Simulation summary

We ran r2SCAN+rVV10 on the As<sub>2</sub>SeS<sub>2</sub>(01-15) surface [R-3m] (remark: perhaps lowered by a distortion) and found that its surface energy γ is 0.2 J m⁻².